Simulation summary

compound; space group; case; method; remark; result
Ga5PN3Sb; Imm2; -; DFT (r2SCAN); -; mean atomic volume 15.8 Å³ per atom
GaLaNiZn₂; P4/mmm; -; DFT (r2SCAN); -; g(E_F) 0.25 per eV per atom
AsS₂Sc₄Se; P2/m; -; DFT (r2SCAN); metallic, and in good metals electrons carry most of the heat; "B/G ratio 1.62; longitudinal wave speed c_L 6.35 km/s; transverse sound velocity 3.70 km/s; v_m 4.10 km/s; Debye temperature T_D 457 K; theoretical minimum κ_L 1.1 W/m-K"
film of Ta₅Sb₄ on Si(110); -; -; r²SCAN with HSE06 band edges; this method failed its lab check; "Schottky barrier height for electrons 0.49 eV; Schottky barrier height for holes 0.63 eV"
RuO2; P42/mnm; -; DFT (r2SCAN); -; magnetization M 0.00 Bohr magnetons per atom
O₃SrTi; R-3c; point defect Hᵢ; DD-RSH-CAM; By its imaginary polar vibration the perfect crystal would distort at 0 K, and these numbers are for the undistorted form; "(+/0) charge transition level above the VBM 4.33 eV; (+/0) charge transition level below the CBM 0.00 eV"
CFe₂GaSc; Cmcm; -; DFT (r2SCAN); -; g(E_F) 0.47 per eV per atom
As₂P₆Sr₅; C2/m; at 300 K; r²SCAN+rVV10; -; "frequency at which the normalised accumulated lattice thermal conductivity reaches 50% 43 1/cm; frequency at which the normalised accumulated lattice thermal conductivity reaches 90% 113 1/cm"
cubic Co₂MnGa(111)/hexagonal Ru(0001); -; -; r²SCAN+rVV10; -; "work of separation (WoS) 4.90 J/m2; shortest nearest-neighbor distance across the interface 2.44 Å; work function difference (Co₂MnGa minus Ru) -0.868 eV"
F₃P; Pna2₁; -; hybrid DFT (HSE06); -; calculated energy gap 7.04 eV
IrTe₄W; Cm; -; r²SCAN+rVV10; -; "in-plane electron effective mass 0.91 m_0; electron density-of-states effective mass 4.2 m_0; effective conduction band density of states (300 K) 2.2e+20 cm^-3; energy distance to the next-lowest conduction band with the same spin orientation 0.08 eV; hole mass 0.80 m_0; in-plane m_h* 1.1 m_0"
Hg4ZnSeTe4; I-4m2; -; Stillinger-Weber (force field); -; "VRH shear modulus G 15.97 GPa; Young's modulus E in the Hill approximation 42.94 GPa; elastic stiffness c11 71.19 GPa; elastic stiffness c12 30.28 GPa; elastic stiffness c13 37.29 GPa; elastic stiffness c33 61.63 GPa"
calcite-type BO₃Sc; -; point defect N_O; r²SCAN with HSE06 band edges; further charges may be stable; "ZPL energy for electron capture by the 0 charge state 3.45 eV; Franck–Condon shift for electron capture at charge 0 1.24 eV; mean phonon energy E_ph for capture of an electron by the 0 charge state 84 meV; lower-bound Huang-Rhys factor for capture of an electron by the defect with charge 0 14.6; classical ΔE_b for nonradiative electron capture at charge 0 0.99 eV; emission peak energy for radiative electron capture in charge state 0 2.22 eV"
As₄GeHgIn₂; I-42m; -; r²SCAN+rVV10; -; B_0 62 GPa
Cu₂GeHgS₂Se₂; C2; point defect F_S, in the growth that favours it most; r²SCAN with HSE06 band edges; -; midgap formation energy 0.80 eV
Al₂GeO₅ (010) surface; Cmcm; outermost layer 2 O, subsurface 2 Al, from the bulk band edges; DFT (r2SCAN); -; conduction band minimum below the vacuum level 3.84 eV